Calculated properties

C8H7BF3K [Pca21, #29]
functional: r²SCAN+rVV10
volume of the unit cell (80 atoms): 907.2 Å³

HgCdSeTe [R3m]
functional: LDA
volume of the unit cell (hexagonal axes): 293.0 Å³
number of formula units Z: 3

Ti2VO4 (titanium vanadium oxide) [Imma, #74]
functional: r2SCAN
volume of the unit cell: 307.4 Å³
number of formula units Z: 4

InAl11 [Amm2]
functional: PET-OMat-S (machine-learned potential)
volume of the unit cell: 419.4 Å³
number of atoms in the cell: 24